DFT results

Nb$_{2}$Mo$_{3}$ (No. 12) was studied in GGA-PBE, where its unit-cell volume (10 atoms) equals 165.9 Å³.

Within vdW-DF, Sn3Ge (P3m1) is found to have a unit-cell volume (4 atoms) of 143.5 Å³ and a volume per atom of 35.86 Å³.

Cs$_{2}$BeSiS$_{4}$ (No. 44) was studied in GGA-PBE, where its unit-cell volume equals 480.6 Å³ and its number of formula units Z equals 2.

Within r²SCAN, Cs4Cu3F10 (C2) is found to have a unit-cell volume of 623.2 Å³ and a number of atoms in the cell of 34.

YGaF$_{6}$ (No. 225) was studied in HSE, where its unit-cell volume (Z = 4) equals 535.6 Å³.

Within r²SCAN, YFe6Ge6 (Cmcm) is found to have a unit-cell volume (52 atoms) of 742.0 Å³.

Within r²SCAN, Ni₁₀DySi₂ (P4/nmm, no. 129) is found to have a unit-cell volume (26 atoms) of 303.2 Å³.

Within r²SCAN, Ba$_{2}$Os$_{3}$Ir$_{9}$P$_{4}$ (No. 107) is found to have a unit-cell volume of 621.4 Å³ and a number of formula units Z of 2.